First-principles data

At the WC level, InCdZnPN4 (space group Pc) (remark: doubtful: it includes the strain energy of another functional's geometry) shows an energy of mixing from Zn2InPN4 and Cd2InPN4 in the Pmn21 structure of 8.849 meV/atom.
At the DFT (r2SCAN) level, RuAlBa2O6 (space group R-3m) (absolute temperature 300 K) shows a cubic forces at classical thermal displacements percent of harmonic of 15, a four phonon percent of heat carrying phonons scattering of 8 and a tunnelling percent of conductivity of 9.